Computed values

We ran DFT (r2SCAN) on orthorhombic Cu3La3Pt (space group Imm2) and found that its interband imaginary permittivity ε″ at 0.5 eV is 81, its interband imaginary permittivity ε″ at 0.75 eV is 57, its interband imaginary permittivity ε″ at 1 eV is 45, its interband imaginary permittivity ε″ at 1.25 eV is 28, its interband imaginary permittivity ε″ at 1.5 eV is 19 and its interband imaginary permittivity ε″ at 2 eV is 11.
We ran DFT (r2SCAN) on TiTaCAs (space group P-6m2) and found that its interband imaginary permittivity ε″ at 3 eV is 14 and its interband imaginary permittivity ε″ at 5 eV is 10.
We ran DFT (r2SCAN) on hexagonal Ge2Pd3Y (space group P63/mmc) and found that its interband imaginary permittivity ε″ at 0.5 eV is 90, its interband imaginary permittivity ε″ at 0.75 eV is 44, its interband imaginary permittivity ε″ at 1 eV is 30, its interband imaginary permittivity ε″ at 1.25 eV is 24, its interband imaginary permittivity ε″ at 1.5 eV is 17 and its interband imaginary permittivity ε″ at 2 eV is 11.
When BiCoRuO6 (space group P312) is calculated with r2SCAN+U, the interband imaginary permittivity ε″ at 3 eV is 5.8 and the interband imaginary permittivity ε″ at 5 eV is 6.3.
We ran DFT (r2SCAN) on cubic TaW (space group Fd-3m) and found that its interband imaginary permittivity ε″ at 0.5 eV is 44, its interband imaginary permittivity ε″ at 0.75 eV is 19, its interband imaginary permittivity ε″ at 1 eV is 11, its interband imaginary permittivity ε″ at 1.25 eV is 15, its interband imaginary permittivity ε″ at 1.5 eV is 20 and its interband imaginary permittivity ε″ at 2 eV is 21.
When rhombohedral Ba3Pt8Zn (space group R3m) is calculated with DFT (r2SCAN), the interband imaginary permittivity ε″ at 0.5 eV is 40, the interband imaginary permittivity ε″ at 0.75 eV is 30, the interband imaginary permittivity ε″ at 1 eV is 20, the interband imaginary permittivity ε″ at 1.25 eV is 16, the interband imaginary permittivity ε″ at 1.5 eV is 21 and the interband imaginary permittivity ε″ at 2 eV is 25.
When lautite (AsCuS) (space group Pnma) is calculated with DFT (r2SCAN), the interband imaginary permittivity ε″ at 0.5 eV is 1.8, the interband imaginary permittivity ε″ at 0.75 eV is 4.4, the interband imaginary permittivity ε″ at 1 eV is 7.3, the interband imaginary permittivity ε″ at 1.25 eV is 7.8, the interband imaginary permittivity ε″ at 1.5 eV is 7.4 and the interband imaginary permittivity ε″ at 2 eV is 7.0.
We ran DFT (r2SCAN) on orthorhombic Ca3Ge3Ir (space group Cmcm) and found that its interband imaginary permittivity ε″ at 0.5 eV is 13, its interband imaginary permittivity ε″ at 0.75 eV is 13, its interband imaginary permittivity ε″ at 1 eV is 13, its interband imaginary permittivity ε″ at 1.25 eV is 13, its interband imaginary permittivity ε″ at 1.5 eV is 15 and its interband imaginary permittivity ε″ at 2 eV is 19.
We ran DFT (r2SCAN) on rhombohedral Al3MoSc2 (space group R-3m) and found that its interband imaginary permittivity ε″ at 0.5 eV is 47, its interband imaginary permittivity ε″ at 0.75 eV is 30, its interband imaginary permittivity ε″ at 1 eV is 26, its interband imaginary permittivity ε″ at 1.25 eV is 22, its interband imaginary permittivity ε″ at 1.5 eV is 21 and its interband imaginary permittivity ε″ at 2 eV is 18.
We ran DFT (r2SCAN) on tetragonal Mg5PdRh4 (space group P4/mmm) and found that its interband imaginary permittivity ε″ at 3 eV is 7.9 and its interband imaginary permittivity ε″ at 5 eV is 5.5.
When monoclinic AsClSSn3 (space group P21/m) is calculated with r2SCAN+rVV10, the interband imaginary permittivity ε″ at 3 eV is 14 and the interband imaginary permittivity ε″ at 5 eV is 8.2.
We ran DFT (r2SCAN) on orthorhombic FeRu3V4 (space group Pmmm) and found that its interband imaginary permittivity ε″ at 0.5 eV is 63, its interband imaginary permittivity ε″ at 0.75 eV is 58, its interband imaginary permittivity ε″ at 1 eV is 43, its interband imaginary permittivity ε″ at 1.25 eV is 36, its interband imaginary permittivity ε″ at 1.5 eV is 32 and its interband imaginary permittivity ε″ at 2 eV is 29.